| Crystal | Symmetry | Functional | Result |
|---|---|---|---|
| Sr2InTeSe5 | Cmc21 | r2SCAN+rVV10 | mean Bader charge (Sr) 1.54 e; mean Bader charge (In) 1.08 e; mean Bader charge (Te) 0.62 e; mean Bader charge (Se) -0.96 e |
| CaBiRh2O6 | R3 | r2SCAN | mean Bader charge (Ca) 1.62 e; mean Bader charge (Bi) 2.03 e; mean Bader charge (Rh) 1.44 e; mean Bader charge (O) -1.09 e |
| Sr2ZrWO6 | P-1 | r2SCAN+U | mean Bader charge (Sr) 1.62 e; mean Bader charge (Zr) 2.61 e; mean Bader charge (W) 2.50 e; mean Bader charge (O) -1.39 e |
| La2PdAl | R3m, no. 160 | r2SCAN | mean Bader charge (La) 0.95 e; mean Bader charge (Pd) -2.02 e; mean Bader charge (Al) 0.13 e |
| La3N2Se | P-3m1 | r2SCAN | mean Bader charge (La) 1.67 e; mean Bader charge (N) -1.85 e; mean Bader charge (Se) -1.31 e |
| CsTl2YI6 | R3 | r2SCAN+rVV10 | mean Bader charge (Cs) 0.84 e; mean Bader charge (Tl) 0.60 e; mean Bader charge (Y) 1.99 e; mean Bader charge (I) -0.67 e |
| YAgTe2 | P3m1, no. 156 | r2SCAN+rVV10 | mean Bader charge (Ag) 0.18 e; mean Bader charge (Y) 1.86 e; mean Bader charge (Te) -1.02 e |
| TaPt9Zn2 | P4/mmm, no. 123 | r2SCAN | mean Bader charge (Ta) 1.88 e; mean Bader charge (Pt) -0.38 e; mean Bader charge (Zn) 0.78 e |
| CsK2Cu3P2 | R-3m, no. 166 | r2SCAN+rVV10 | mean Bader charge (Cs) 0.71 e; mean Bader charge (K) 0.76 e; mean Bader charge (Cu) 0.00 e; mean Bader charge (P) -1.11 e |
| CeHg2I8 | C2/m | r2SCAN+rVV10 | mean Bader charge (Ce) 1.85 e; mean Bader charge (Hg) 0.42 e; mean Bader charge (I) -0.34 e |
| Pb2Rh2O7 | Fd-3m, no. 227 | r2SCAN | mean Bader charge (Pb) 1.85 e; mean Bader charge (Rh) 1.60 e; mean Bader charge (O) -0.98 e |
| perovskite LaRhO3 | - | r2SCAN | mean Bader charge (La) 2.16 e; mean Bader charge (Rh) 1.32 e; mean Bader charge (O) -1.16 e |
| Y2Pt2Cu | Immm, no. 71 | r2SCAN | mean Bader charge (Y) 1.72 e; mean Bader charge (Pt) -1.61 e; mean Bader charge (Cu) -0.22 e |
| Sc4Sb2AsSe | P2/m, no. 10 | r2SCAN | mean Bader charge (Sc) 1.61 e; mean Bader charge (Sb) -1.59 e; mean Bader charge (As) -1.80 e; mean Bader charge (Se) -1.47 e |
| Sr2Rh2CuGe3 | Amm2, no. 38 | r2SCAN | mean Bader charge (Sr) 1.38 e; mean Bader charge (Rh) -0.61 e; mean Bader charge (Cu) -0.42 e; mean Bader charge (Ge) -0.38 e |
| V2O2F3 | Cc | r2SCAN+U | mean Bader charge (V) 2.17 e; mean Bader charge (O) -1.10 e; mean Bader charge (F) -0.71 e |